Formula, Space group, System, Method, Remark, Result
NbTi2N, "R-3m, no. 166", -, r2SCAN meta-GGA, -, volume 13.9 Å³ per atom
CuTi5Sb2, "I4/mcm, no. 140", "(100) surface, outermost layer Ti, subsurface Sb", r2SCAN meta-GGA, -, direction-averaged surface stress (tensile positive) 1.1 N/m
MgHgBeS3, "Imm2, no. 44", -, DFT-LDA, doubtful: it includes the strain energy of another functional's geometry, E_f -0.90 eV per atom
Mg3Hg2O5, R-3m, -, PET-OMat-S (machine-learned potential), -, lowest optical phonon frequency at Γ (imaginary shown as negative) -85.22 cm-1
Mg13Ag3, P-6m2, -, r2SCAN meta-GGA, -, 4d-projected local density of states at the Fermi level per eV per silver atom 0.021
ZnCu3Rb2F12, "R-3m, no. 166", -, r2SCAN meta-GGA, -, distance between the nearest copper and fluorine atoms 1.88 Å; distance between the nearest zinc and fluorine atoms 2.01 Å; distance between the nearest rubidium and fluorine atoms 3.03 Å
PdSeO4, "C2/c, no. 15", "+3.6% uniaxial strain along [100], other dimensions held", mTASK, -, theoretical smallest valence-to-conduction band gap at the same k-point 2.151 eV
Ta3LaO9, "P2_1/m, no. 11", -, r2SCAN meta-GGA, -, 44 component of the elastic stiffness tensor in Voigt notation 64.4 GPa; 55 component of the elastic stiffness tensor in Voigt notation 107 GPa; 66 component of the elastic stiffness tensor in Voigt notation 84.7 GPa; 15 component of the elastic stiffness tensor in Voigt notation -0.4 GPa; 25 component of the elastic stiffness tensor in Voigt notation 12.1 GPa; 35 component of the elastic stiffness tensor in Voigt notation -3.2 GPa
Rh6ZnGaSn4, P6/mmm, on the lattice of Co6ZnGaSn4, optB86b-vdW, -, DOS within ~0.4 eV of E_F 0.572 states/eV per atom
Ni2Nb4N, "Fd-3m, no. 227", Al in dilute solid solution, r2SCAN meta-GGA, it replaces Ni, dissolution energy at saturation -0.17 eV; ΔV 3.2 Å³ per solute atom
SnS2, "R-3m, no. 166", +0.5% biaxial strain in the (10-10) plane, rev-vdW-DF2, doubtful, m_e* 0.44 mₑ
AuNaRb3ICl2, "Pm, no. 6", +1.5% shear strain between [100] and [010], r2SCAN meta-GGA, -, lowest optical phonon frequency at Γ (imaginary shown as negative) 28.44 cm-1
Zn2Rh4Y2B, "I4/mmm, no. 139", -, r2SCAN meta-GGA, -, interband ε_2 at 3 eV 12; interband ε_2 at 5 eV 9.5
TlHf2C MAX phase, -, -, linear response in r2SCAN, -, e-ph coupling parameter λ from the r²SCAN meta-GGA 0.17
FrHo5S8, C2/m, -, r2SCAN+rVV10, 4f levels left out, distance to the convex hull 1 meV per atom; ρ 5.83 g/cm^3; ΔE_f with SOC -2.339 eV per atom
SbO2H5Cl6, "C2/c, no. 15", -, r2SCAN + SOC, -, spin-orbit-induced spin splitting in the valence band 0.00 meV; k-linear spin-splitting coefficient of the valence band 0.00 eV Å; spin-splitting energy ΔE (CB) 0.00 meV; conduction-band spin-splitting coefficient α 0.00 eV Å
W6MoNb, "Pmmm, no. 47", 1 + 1 superlattice, r2SCAN meta-GGA, -, ρ 16.67 g/cm^3; mean nearest-neighbour distance 2.737 Å; lattice parameter along the a axis 3.183 Å; lattice constant b 4.495 Å; lattice constant c 8.995 Å; average nearest-neighbor distance around Nb (CN = 8) 2.770 Å
Na4Sr2SiP4, Cc, -, r2SCAN meta-GGA, -, distance to the convex hull 0.0 meV per atom; cohesion energy 3.20 eV per atom; ρ 2.58 g/cm^3
Ge2SiAs3, "C2/m, no. 12", -, r2SCAN+rVV10, -, electron effective mass at 2° from c* 0.18 mₑ; electron effective mass m_e* at 2° from a 0.37 mₑ; b-axis electron effective mass 0.38 mₑ
ilmenite-type TlSbO3, R-3, holes, HSE06 + SOC, -, peak relaxation-time-normalized power factor at room temperature with S at least 100 μV K⁻¹ in absolute value 3.5 ×10¹⁰ W/(m K² s); peak relaxation-time-normalized power factor at 600 K with S at least 100 μV K⁻¹ in absolute value 11 ×10¹⁰ W/(m K² s)
Y4Sc3, C2/m, -, r2SCAN meta-GGA, -, ħω_p 1.94 eV; r.m.s. Fermi speed 1.88 ×10⁵ m/s; product of resistivity and mean free path 26.8 ×10⁻¹⁶ Ω m²; plasma frequency along the direction where it is lowest 1.20 eV; largest principal plasma frequency 2.66 eV; ρ_0λ along the best axis 14.6 ×10⁻¹⁶ Ω m²
Cd2Ba3Sb4, "C2/m, no. 12", -, HSE06 + SOC, -, "intrinsic conductivity normalised by the scattering time τ along the axis of highest σ at room temperature 14 ×10¹⁸ per Ω m s; intrinsic conductivity normalised by the scattering time τ along the axis of highest σ at 600 K 21 ×10¹⁸ per Ω m s; intrinsic conductivity normalised by the scattering time τ along the axis of highest σ at 900 K 27 ×10¹⁸ per Ω m s; undoped electrical conductivity normalised by relaxation time τ (second principal axis, 300 K) 11 ×10¹⁸ per Ω m s; undoped electrical conductivity normalised by relaxation time τ (second principal axis, 600 K) 16 ×10¹⁸ per Ω m s; undoped electrical conductivity normalised by relaxation time τ (second principal axis, 900 K) 20 ×10¹⁸ per Ω m s"
Al3Pd4Mn, "R-3m, no. 166", -, r2SCAN meta-GGA, "metallic, and in good metals electrons carry most of the heat", Pugh's ductility index (B/G) 3.08; longitudinal sound velocity v_L 5.34 km/s; shear sound velocity 2.54 km/s; mean sound speed 2.86 km/s; Debye characteristic temperature 350 K; minimum lattice thermal conductivity 0.98 W m⁻¹ K⁻¹
Na deposited on SiGe(110), -, -, r2SCAN with HSE06 band edges, this method failed a lab check: a barrier's change between two contacts on one III–V crystal; this method failed a lab check: a barrier's change between two nitrides or other such compounds on Si or Ge, n-type SBH 0.829 eV; p-type SBH 0.206 eV